Compound  Symmetry  Method  Formation enthalpy [eV per atom]
HfZrNbTe$_6$  P3m1  rev-vdW-DF2  -0.70